Crystal; Space group; Case; Method; Result
monoclinic Mg₂CdSe₃; Cc, no. 9; Cd_Mg + Mg_Cd antisite pair, charge: 0; r²SCAN+rVV10; site-exchange energy for two neighboring atoms 0.01 eV
rhombohedral Zr₃Ru₄Al; R3̄m, no. 166; -; r2SCAN meta-GGA; "reflectance at 450 nm 51 %; reflectance at 550 nm 50 %; reflectance at 633 nm 48 %; reflectance at 650 nm 48 %"
olivine-type NaGdGeO₄; -; -; r2SCAN meta-GGA; "mean onsite force constant of the sodium atoms 57 N/m; mean onsite force constant of the gadolinium atoms 227 N/m; mean onsite force constant of the germanium atoms 586 N/m; mean onsite force constant of the oxygen atoms 221 N/m"
orthorhombic CoPt₆Fe₅; Cmmm, no. 65; 7.5 GPa; DFT (PBEsol); volume per atom 13.0 Å^3/atom
orthorhombic TlFeBr₃; Pnma, no. 62; T = 300 K; r²SCAN+U+rVV10; "median group velocity of heat-carrying phonons along the direction of highest thermal conductivity 0.99 km s⁻¹; τ_median of heat carriers along the axis of largest κ 4.2 ps"
rhombohedral Ta₅Nb₂Ni₆; R3̄m, no. 166; (101̄1) facet, 8.3 Å slab; HSE06 hybrid DFT; D(E) averaged from about 0.2 eV below to about 0.2 eV above E_F 0.642 states/eV per atom
Fe4Si; I4/m; -; r2SCAN meta-GGA; "interband part of Im ε(ω) at a photon energy of 3 eV 13; interband part of Im ε(ω) at a photon energy of 5 eV 6.6"
trigonal WMo₂Te₆; P3m1, no. 156; mobile electrons; HSE06+SOC; "thermoelectric power at 600 K and a carrier density of 1e+18 cm⁻³ -678 μV/K; thermoelectric power at 600 K and a carrier density of 1e+19 cm⁻³ -481 μV/K; thermoelectric power at 600 K and a carrier density of 1e+20 cm⁻³ -287 μV/K; thermoelectric power at 600 K and a carrier density of 1e+21 cm⁻³ -117 μV/K"